{"formula": "CaTa2O6", "sg": "Pnma", "case": "(201) surface, ending in 2 O over 2 O and Ca, from the bulk band edges", "xc": "HSE06", "surface EA [eV]": 2.40}
{"formula": "HfZr2NiCu2In3", "sg": "Amm2", "xc": "r2SCAN", "electronic density of states at the Fermi level N(E_F) [per eV per atom]": 0.41}
{"formula": "VW2N3", "sg": "Cm", "case": "on the lattice of TaW2N3", "xc": "AM05", "calculated energy band gap [eV]": 0.00}
{"formula": "Pt3Bi2Sb", "sg": "Cmcm", "xc": "r2SCAN", "imaginary dielectric function ε_2 (interband only) at 0.5 eV": 105, "imaginary dielectric function ε_2 (interband only) at 0.75 eV": 61, "imaginary dielectric function ε_2 (interband only) at 1 eV": 43, "imaginary dielectric function ε_2 (interband only) at 1.25 eV": 38, "imaginary dielectric function ε_2 (interband only) at 1.5 eV": 36, "imaginary dielectric function ε_2 (interband only) at 2 eV": 17}
{"formula": "Y2Ru2CP2", "sg": "C2/m", "xc": "r2SCAN", "DOS-weighted average of E − E_F over occupied P 3p states [eV]": -4.68}
{"formula": "CuRhSnS4", "sg": "Imma", "case": "at 300 K", "xc": "r2SCAN", "frequency below which phonons contribute 50% of κ_L in 100 nm grains [cm-1]": 61, "frequency below which phonons contribute 90% of κ_L in 100 nm grains [cm-1]": 157}
{"formula": "Fm-3m NaF(100) grown on I-42d AgGaSe2(110)", "xc": "r2SCAN+rVV10", "work of separation [J m-2]": 0.240, "minimum atom–atom distance between film and substrate [Å]": 1.90, "interface dipole Δ [eV]": -1.47}
{"formula": "TaMoSe2S2", "sg": "P-6m2", "xc": "r2SCAN+rVV10", "Re(ε) at 633 nm": 13, "dielectric loss factor ε″ at 633 nm wavelength": 4.0}
{"formula": "La2AuZn5", "sg": "Cmcm", "xc": "r2SCAN", "DOS at E_F with SOC [per eV per atom]": 0.61}
{"formula": "Ti2Ta3Ge3", "sg": "P63/mcm", "xc": "r2SCAN", "energy width of the hyperbolic regime [eV]": 0.00, "chroma C*": 7, "CIELAB lightness": 78, "CIE a*": -5, "b* color value (+ yellow, − blue)": 5, "minimum plasma energy over polarizations [eV]": 1.98}
{"formula": "BaMg4Mn6O15", "sg": "Im-3m", "xc": "r2SCAN+U", "average phonon frequency ⟨ω⟩ [cm-1]": 368, "Debye temperature from the mean lattice vibrational frequency [K]": 705, "widest gap in the phonon density of states [cm-1]": 0, "phonon zero-point energy E_ZP [meV/atom]": 68.4, "specific heat c_v at 298 K [kJ/(kg K)]": 0.612}
{"formula": "FeNiIrZn", "sg": "I-4m2", "xc": "r2SCAN", "ω_p [eV]": 5.47, "RMS Fermi velocity [×10⁵ m/s]": 6.38, "bulk resistivity × electron mean free path [×10⁻¹⁶ Ω m²]": 11.8, "minimum unscreened plasma frequency [eV]": 4.50, "max. plasma freq. [eV]": 7.03, "ρλ along the most favorable axis [×10⁻¹⁶ Ω m²]": 6.17}
{"formula": "ScAl2GaO6", "sg": "R3", "case": "germanium at the aluminum position (site 2 of 2), 1 in 8", "xc": "r2SCAN", "energy of substitution [eV]": 6.21}
{"formula": "Mg2CdHgSe4", "sg": "Pm", "case": "+0.5% biaxial strain in the (100) plane", "xc": "SCAN+rVV10", "calculated energy band gap [eV]": 1.09}
{"formula": "Y6Si2TeSe3", "sg": "C2/m", "xc": "r2SCAN+rVV10", "DOS at E_F with SOC [per eV per atom]": 0.29}
{"formula": "WNi6Cu", "sg": "P4/mmm", "xc": "r2SCAN", "PDOS(E_F) of tungsten 5d orbitals per eV per atom of W": 0.36, "PDOS(E_F) of nickel 3d orbitals per eV per atom of Ni": 0.62, "PDOS(E_F) of copper 3d orbitals per eV per atom of Cu": 0.29}